Simulation summary

Formula; Symmetry; Case; Theory; Remark; Result
thiospinel NiCo2S4; -; -; r²SCAN; -; "nickel 3d occupation number per atom 8.7; DOS-weighted average of E − EF over occupied Ni 3d states -1.98 eV; cobalt 3d occupation number per atom 7.7; DOS-weighted average of E − EF over occupied Co 3d states -2.00 eV; sulfur 3p occupation number per atom 4.5; DOS-weighted average of E − EF over occupied S 3p states -4.40 eV"
MgMn2Pt9; #123; -; GGA-PBEsol; -; wavenumber of the lowest-lying optical phonon at the Brillouin zone centre (negative if imaginary) 62.95 cm⁻¹
CaNiF5; #15; -; r²SCAN; -; "density ρ 3.29 g cm⁻³; formation energy ΔEcp relative to the most competing phases 33 meV/atom; atomization energy per atom 4.49 eV atom⁻¹"
BiSb3Se6; P21/m; -; r²SCAN+rVV10; -; stiffness coefficient c46 5.3 GPa
TaMoC2; R-3m; -; r²SCAN; -; K0 341 GPa
Y(SeO3)F; P21/m; holes; r²SCAN + spin-orbit coupling; -; "maximum S²σ/τ at 300 K 14 ×10¹⁰ W/(m K² s); maximum S²σ/τ at 600 K 30 ×10¹⁰ W/(m K² s); maximum S²σ/τ at 900 K 40 ×10¹⁰ W/(m K² s)"
LaY2P3; Immm; -; r²SCAN; -; "interband transition threshold 0.38 eV; total solar absorptance of an opaque surface 64 %; VLT (10 nm film) 44 %; hyperbolic bandwidth 0.00 eV; absorptive part ε2 of the interband dielectric function averaged from 800 to 2500 nm 8.0"
Ag2FeGeS4; #82; at 300 K; r²SCAN; -; "a-axis lattice thermal conductivity of a single 100 nm grain 0.74 W/mK; b-axis lattice thermal conductivity of a single 100 nm grain 0.74 W/mK; lattice contribution to the thermal conductivity along c within one grain of size 100 nm 0.65 W/mK"
TiVSi4; #22; -; r²SCAN; -; K0 166 GPa
Ti6ZnSb; #200; -; r²SCAN; -; "logarithmic derivative of the magnetic moment with respect to volume 3.55; bulk modulus under hydrostatic loading 113 GPa"
La4Bi3Se; #13; -; r²SCAN+rVV10; -; product of resistivity and electron mean free path along the least favourable axis 36.8 ×10⁻¹⁶ Ω m²
Ti3Mn; #225; -; r²SCAN; -; total magnetic moment per atom 0.32 Bohr magnetons per atom
double perovskite Ba2NiMoO6; Fm-3m; -; r²SCAN+U; -; "oxygen 2p occupation number per atom 5.1; centre of gravity of the occupied O 2p states with respect to the top of the valence band -1.94 eV"
GaAlInB2N5; Cm; -2.4% biaxial strain in the (001) plane; r²SCAN; -; "wavenumber of the lowest-lying optical phonon at the Brillouin zone centre (negative if imaginary) 111.9 cm⁻¹; average ε∞ 5.460; orientationally averaged refractive index in the long-wavelength limit 2.337"
CdZn3Sn2O8; #166; -; r²SCAN; doubtful; hole effective mass (harmonic mean over directions) 1.627 m₀
FeNi9Ga2; P4/mmm; -; r²SCAN; -; "Bader volume averaged over Fe sites 10.0 Å3; Bader volume averaged over Ni sites 11.1 Å3; Bader volume averaged over Ga sites 11.0 Å3"